Simulation summary

formula, space group, theory, result
NaMo2O4, "C2/m, #12", DFT-r2SCAN, unit-cell volume 164.9 Å³; number of formula units Z 2; volume per atom 11.78 Å³
Na5Hg2, Ibam, DFT-r2SCAN, unit-cell volume (Z = 4) 804.2 Å³